1. CaCoTeO$_6$ (space group No. 5): r²SCAN+U depth of the opposite-spin VBM below the overall VBM 0.16 eV, conduction band edge splitting ΔE$_c$ between spin channels 0.25 eV
2. Rb$_3$NaW$_2$O$_8$ (space group No. 164): r2SCAN electron occupation of the 4p subshell per rubidium atom 6.0, centroid of the occupied Rb 4p PDOS (E$_{VBM}$ = 0) -8.23 eV, electron occupation of the 5d subshell per tungsten atom 3.2, centroid of the occupied W 5d PDOS (E$_{VBM}$ = 0) -2.90 eV, electron occupation of the 2p subshell per oxygen atom 4.9, centroid of the occupied O 2p PDOS (E$_{VBM}$ = 0) -1.37 eV